| formula | space group | method | energy of the ⁴T2 crystal-field band of trivalent chromium [eV] | Cr(III) ⁴T1(F) vertical excitation energy [eV] |
|---|---|---|---|---|
| CF-type monocalcium aluminate | - | NEVPT2 | 2.31 | 3.35 |
| Cs6LaSc(AsO4)4 | P2/m | NEVPT2 | 1.46 | 2.35 |